Calculated properties

Zr5Pb3O (space group P63/mcm) by DFT-r2SCAN → total spin moment per formula unit 0.00 μB